DFT results

[optPBE-vdW] monoclinic AlAs₃In₂ (space group Cm): density of states within about 0.2 eV of the Fermi level = 0.404 states/eV per atom
[DFT-HSE06] orthorhombic InTi₂ (space group Cmcm), -0.75% biaxial strain in the (001) plane: density of states within about 0.2 eV of the Fermi level = 0.493 states/eV per atom, energy relative to the unstrained cell = 1.792 meV/atom, mean in-plane stress, positive in tension = -2.172 GPa
[DFT (LDA)] Ni3Cu2Ga (space group Cmmm), (100) surface, 5.5 Å film (remark: doubtful): density of states within about 0.2 eV of the Fermi level = 0.986 states/eV per atom
[TM] CdGa3 (space group P4/mmm), on the lattice of MgGa3: density of states within about 0.2 eV of the Fermi level = 0.328 states/eV per atom, mean Fermi velocity = 14.11 10⁵ m/s